Calculated properties

Compound  Space group  Theory  Calculated electronic band gap [eV]  expt.
tetragonal SrMgZnN2 (strontium magnesium zinc nitride)  I4mm  mTASK  1.3  -
Sc2Co  I4/mcm  HSE03  0.0  -
monoclinic Sr2CdPbS4 (strontium cadmium lead sulfide)  P2/m  DD-r2SCANH  2.8  -
tetragonal aluminum arsenide  P4_2/mnm  HSE06  2.1  AlAs (zincblende, F-43m): band gap 2.15 eV (300 K, indirect, excitonic gap, photoluminescence)